* Fe8Al3 (R-3m): DFT-r2SCAN unit cell volume (hexagonal axes) 401.3 Å³, number of formula units Z 3
* VAg4 (C2/m): DFT-PBEsol volume of the unit cell 162.8 Å³, number of formula units Z 2
* BeCd3Te2Se2 (Cmm2): DFT-PBEsol unit cell volume 444.3 Å³, number of formula units Z 2
* Sc4Ru2PtSn (R-3m): DFT-r2SCAN unit cell volume (hexagonal axes) 430.3 Å³, number of formula units Z 3
* TiCu2 (P6/mmm): DFT (LDA) unit-cell volume (Z = 1) 37.08 Å³
* InBSbAs (R3m): revPBE unit cell volume (hexagonal axes) 267.6 Å³, number of atoms in the cell 12
* YMgCu4 (F-43m): DFT-r2SCAN unit cell volume (24 atoms) 368.4 Å³, volume per atom 15.35 Å³
* phosphoric acid (Cm): DFT (LDA) unit cell volume (Z = 2) 124.9 Å³